Compound & Symmetry & System & Theory & Remark & Result \\
\hline
ScCu$_{2}$GdO$_{2}$Se$_{2}$ & No. 99 & - & r2SCAN & - & electron DOS effective mass 1.9 m0; N$_{C}$ (300 K) 6.8e+19 per cm³; separation between the lowest conduction band and the next one of the same spin 0.24 eV; hole mass 0.81 m0; valence band DOS mass 2.8 m0; effective density of states at the valence band edge at room temperature 1.2e+20 per cm³ \\
Co$_{37}$Ni$_{30}$Fe$_{20}$Ta$_{13}$ glass & - & - & r2SCAN & a learned potential made the glass & gravimetric density 10.281 g cm⁻³; CN_avg 12.45; mean bond length 2.571 Å; formation energy per atom 0.031 eV/atom \\
Mo$_{4}$W$_{2}$Nb$_{3}$ & No. 164 & vanadium atom occupying a molybdenum lattice site (next to 4 Nb and 4 W), substitution level 1/16 & PBEsol & - & substitutional energy 0.08 eV \\
Zn$_{2}$ScBa (1 1 0) surface & No. 123 & slab thickness = 7.5 Å & EV93 & - & near-Fermi-level density of states (DOS, window half-width ≈ 0.2 eV) 1.055 states/eV per atom \\
Cu$_{3}$Pd$_{2}$Eu & No. 191 & - & r2SCAN & - & color coordinate L* 78; CIELAB a* 1; colour coordinate b* 4; CIE 1976 a,b chroma 4 \\
GaCo$_{2}$La$_{2}$ & No. 71 & - & r2SCAN & - & shear modulus 14.4 GPa; Young modulus 39.9 GPa; transverse contraction ratio 0.38; volumetric mass density 7.39 g cm⁻³; bulk modulus B 55.5 GPa; elastic anisotropy index Aᵁ 2.6 \\
Rb$_{6}$AsF$_{12}$ & No. 148 & - & r2SCAN & - & volume 24.1 A^3/atom \\
Ru$_{3}$VNbSi$_{2}$ & No. 160 & - & AM05 & - & calculated band gap 0.00 eV \\